PBEsol+DMFT gives monoclinic Ni2CuAuSe8 in C2/m a γ of 15.35 mJ/(mol K²).
PBEsol+DMFT predicts that VTe2 in P-3m1 (+2.4% shear strain between [1-100] and [0001]) has a γ of 21.252 mJ/(mol K²).
PBEsol+DMFT gives the (110) surface of Co2GaGe in Fm-3m (4.0 Å film) a γ of 22.532 mJ/(mol K²).
PBEsol+DMFT predicts that hexagonal Nb6CuAs2 in P-62m has a γ of 24.147 mJ/(mol K²).
PBEsol+DMFT gives CsNaLaRuO6 in F-43m a γ of 25.35 mJ/(mol K²).
PBEsol+DMFT gives orthorhombic CaNbIr2Zn in F222 a γ of 5.680 mJ/(mol K²).
PBEsol+DMFT gives tetragonal TaMoCo4Al2 in P4/mmm ((001) biaxial strain, ε = -1.5%) a γ of 65.176 mJ/(mol K²).
PBEsol+DMFT gives a (010) slab of orthorhombic TaVGe in Pnma (t_film = 3.4 Å) a γ of 8.223 mJ/(mol K²).
PBEsol+DMFT predicts that tetragonal V3W3N4 in P4mm has a γ of 12.01 mJ/(mol K²).
PBEsol+DMFT predicts that orthorhombic SrNi2Si in Pmmn has a γ of 4.092 mJ/(mol K²).
PBEsol+DMFT gives rhombohedral LaNiGe2 in R-3m a γ of 3.656 mJ/(mol K²).
PBEsol+DMFT predicts that NiAs-type TiS has a γ of 4.752 mJ/(mol K²).
PBEsol+DMFT predicts that IrRu3O8 in Immm (remark: doubtful: the result may have an error that comes from the set-up or the analysis) has a γ of 56.83 mJ/(mol K²).
PBEsol+DMFT gives a (001) slab of orthorhombic Ti6CO2 in Pnnm (t_film = 4.4 Å) a γ of 19.980 mJ/(mol K²).
PBEsol+DMFT predicts that tetragonal HfTaCoSi2 in I-4m2 has a γ of 24.865 mJ/(mol K²).
PBEsol+DMFT gives tetragonal Co4In3Ge in P4/mmm (at a pressure of 10 GPa) a γ of 19.896 mJ/(mol K²).
PBEsol+DMFT predicts that orthorhombic CaPdNi in Imma has a γ of 9.063 mJ/(mol K²).
PBEsol+DMFT gives gamma′-Ni3Al in Pm-3m a γ of 20.024 mJ/(mol K²). As measured, it has a Sommerfeld coefficient of 10.74 ×10⁻⁴ k_B/K per atom for Ni3Al (Cu3Au type, zero field, fit with spin-fluctuation term, low-temperature heat capacity).
PBEsol+DMFT predicts that monoclinic Rh2CoSe6 in C2/m has a γ of 8.100 mJ/(mol K²).
PBEsol+DMFT predicts that tetragonal TiVZn4 in P4/mmm has a γ of 11.970 mJ/(mol K²).
PBEsol+DMFT predicts that cubic MnSTe in F-43m has a γ of 1.326 mJ/(mol K²).
PBEsol+DMFT predicts that orthorhombic Hf2ZrTa3Mn6 in Cmmm has a γ of 34.58 mJ/(mol K²).
PBEsol+DMFT predicts that tetragonal Ta5Pd2 in I4/mmm has a γ of 13.454 mJ/(mol K²).
PBEsol+DMFT gives orthorhombic Co2Ti3Al3 in Pmmm (lattice parameters set to Co2Cu3Al3 values) a γ of 11.368 mJ/(mol K²).